orthorhombic YScB4 (Immm, #71)
functional: SevenNet-0 (machine-learned potential)
unit cell volume (Z = 2): 133.5 Å³